Computed values

Calculations on La4PtO8 [Cmmm, No. 65] with HSE06 hybrid DFT yield a unit cell volume of 374.2 Å³ and a number of formula units Z of 2.

Calculations on SbVO4 [P2_1/c, No. 14] with SevenNet-0 (machine-learned potential) (remark: not the ground state) yield a unit cell volume of 138.2 Å³, a number of atoms in the cell of 12 and a volume per atom of 11.52 Å³.

Calculations on FeIrSi2 [P4/mmm, No. 123] with DFT (PBEsol) yield a unit cell volume (Z = 1) of 47.30 Å³ and a volume per atom of 11.83 Å³.

With r2SCAN+U, we obtain for Sr2MnCrO6 [P4/mmm, No. 123] a unit cell volume of 110.5 Å³ and a number of atoms in the cell of 10.

Calculations on In4AlP2Sb3 [R3m, No. 160] with r2SCAN meta-GGA yield a unit cell volume (hexagonal axes) of 904.2 Å³ and a number of formula units Z of 3.

Calculations on W2S5O [I4/mmm, No. 139] with PET-OMAD-S (machine-learned potential) yield a unit cell volume of 362.3 Å³ and a number of formula units Z of 2.

With PBE0, we obtain for BaSnS2 [P2_1/c, No. 14] a unit cell volume (16 atoms) of 473.1 Å³.

With DFT (PBEsol), we obtain for Nb8Ti3AlMo4 [Pm-3m, No. 221] a unit cell volume of 263.6 Å³ and a number of formula units Z of 1.

Calculations on MgZnO2 [R-3m, No. 166] with r2SCAN meta-GGA yield a unit cell volume (hexagonal axes) of 228.2 Å³ and a number of formula units Z of 6.

With r2SCAN meta-GGA, we obtain for Sr3LuAlO6 [R-3c, No. 167] a unit cell volume (hexagonal axes, Z = 6) of 903.5 Å³ and a volume per atom of 13.69 Å³.

With r2SCAN+rVV10, we obtain for LuIn [Pm-3m, No. 221] a unit cell volume of 48.60 Å³ and a number of formula units Z of 1.

With r2SCAN meta-GGA, we obtain for Mg3GaN [Pm-3m, No. 221] a unit cell volume (5 atoms) of 77.25 Å³.

With r2SCAN meta-GGA, we obtain for U4Co4AlGe [P-4, No. 81] a unit cell volume (10 atoms) of 174.7 Å³.

With r2SCAN meta-GGA, we obtain for tetragonal yttrium niobate [I4_1/a, No. 88] a unit cell volume of 296.7 Å³ and a number of formula units Z of 4.

Calculations on AgAuCl4 [C2/c] with PET-OMAD-S+D3(BJ) (machine-learned potential) yield a unit cell volume of 532.7 Å³ and a number of formula units Z of 4.

Calculations on CsBr2Cl4 [I-42d, No. 122] with r2SCAN+rVV10 yield a unit cell volume of 894.9 Å³ and a number of formula units Z of 4.

With DFT (PBEsol), we obtain for NbRh2Al3 [P4/mmm, No. 123] a unit cell volume (6 atoms) of 85.26 Å³.

Calculations on TiSnS3 [C2/m, No. 12] with r2SCAN+rVV10 yield a unit cell volume (Z = 4) of 448.6 Å³.

With MS2, we obtain for titanium(IV) chloride (TiCl4) [P2_1/c, No. 14] a unit cell volume of 692.8 Å³, a number of formula units Z of 4 and a volume per atom of 34.64 Å³.

With r2SCAN meta-GGA, we obtain for Pd2AuGe4 [R-3m, No. 166] a unit cell volume (hexagonal axes, 21 atoms) of 381.6 Å³.

With r2SCAN meta-GGA, we obtain for L12 PtAu3 a unit cell volume (4 atoms) of 67.66 Å³ and a volume per atom of 16.91 Å³.

With PBE+D3(BJ), we obtain for BiSb3S3Te3 [Cm] a unit cell volume of 554.8 Å³ and a number of formula units Z of 2.

Calculations on TaTe5 [Cmcm, No. 63] with rev-vdW-DF2 yield a unit cell volume (24 atoms) of 738.0 Å³.

With HSE06 hybrid DFT, we obtain for Mn4HgSeTe4 [I-4, No. 82] (remark: not the ground state) a unit cell volume (Z = 2) of 638.2 Å³ and a volume per atom of 31.91 Å³.